DFT results

At the r2SCAN level, Zr₃RhC (Cmcm) shows a mean Bader basin volume (Zr) of 15.0 Å³, a mean Bader basin volume (Rh) of 26.8 Å³ and a mean Bader basin volume (C) of 14.8 Å³.